DFT results

* Ta7NbC2N2 (Pm): PBEsol unit-cell volume (12 atoms) 161.2 Å³
* W4CrMoN6 (P1): PET-OMat-S (machine-learned potential) volume of the unit cell (Z = 1) 120.5 Å³, volume per atom 10.04 Å³
* Au4Zn5 (I4/mmm): PBEsol volume of the conventional unit cell 275.1 Å³, number of atoms in the cell 18
* SrSi2 (P4_332): r2SCAN unit cell volume (Z = 4) 279.7 Å³
* Ga31O45(BO3) (R3): B3LYP unit-cell volume (hexagonal axes) 2369 Å³, number of atoms in the cell 240
* Ni2RuCuAl2 (P-4m2): PBEsol unit-cell volume (Z = 1) 88.30 Å³
* Sc4P3Se (Pm-3m): MACE-MPA-0 (machine-learned potential) unit cell volume 152.3 Å³, number of atoms in the cell 8
* BiSb3S2Te4 (Cm): MACE-MPA-0 (machine-learned potential) unit cell volume (Z = 2) 676.3 Å³
* Zr3IrGa3 (Cmcm): r2SCAN unit cell volume (28 atoms) 507.4 Å³
* GaAl3P2As2 (Pmm2): PBEsol conventional cell volume 173.8 Å³, number of atoms in the cell 8
* Mg2Pd5Te (Pbam): r2SCAN volume of the conventional unit cell 259.4 Å³, number of atoms in the cell 16
* ordered Sc0.5Ga0.5N (Pmmn): PET-OMat-S (machine-learned potential) unit-cell volume (8 atoms) 85.58 Å³, volume per atom 10.70 Å³
* Be2SnSiP4 (I-4): vdW-DF3-opt1 cell volume (16 atoms) 290.4 Å³
* B2 CuPd: PET-OMAD-S (machine-learned potential) unit cell volume (Z = 1) 25.97 Å³, volume per atom 12.98 Å³
* In2Ga2Se3Te (Pm): vdW-DF2 volume of the unit cell 524.1 Å³, number of formula units Z 2
* Sc2ZrGa3 (Cmmm): r2SCAN cell volume V (12 atoms) 224.5 Å³, volume per atom 18.71 Å³
* Cu2ZnTiS4 (I-4): AM05 unit cell volume (Z = 2) 296.1 Å³, volume per atom 18.50 Å³
* Mg14CrSb (P-6m2): r2SCAN unit cell volume 352.6 Å³, number of formula units Z 1
* Ta2Mo3 (P4/mmm): r2SCAN unit-cell volume 164.4 Å³, number of formula units Z 2
* luzonite-type In0.25Ga0.75P: PBEsol cell volume (8 atoms) 170.9 Å³
* PbGe3Te4 (Pm-3m): vdW-DF2 volume of the conventional unit cell (8 atoms) 274.2 Å³
* Tb5Cu2Bi (I4/mcm): r2SCAN volume of the conventional unit cell 823.0 Å³, number of formula units Z 4
* Zr2SnSSe5 (Cm): PET-MAD-S 1.6+D3(BJ) (machine-learned potential) unit cell volume 455.2 Å³, number of atoms in the cell 18
* CaAg2GeS4 (I222): r2SCAN+D3(BJ) unit-cell volume 340.3 Å³, number of atoms in the cell 16